First-principles data

## C6H14N4 (C2/c)
r2SCAN+rVV10 results
pressure derivative of the band gap: 14.8 meV/GPa
computed ∂Eg/∂(ln V): -0.15 eV
hydrostatic bulk modulus: 10.2 GPa

## Mg3CdS4 (P-43m)
r2SCAN results
pressure derivative of the band gap: 69.4 meV/GPa
computed ∂Eg/∂(ln V): -4.16 eV
computed direct band gap deformation potential ∂Eg,dir/∂ln V: -4.16 eV
hydrostatic bulk modulus: 59.9 GPa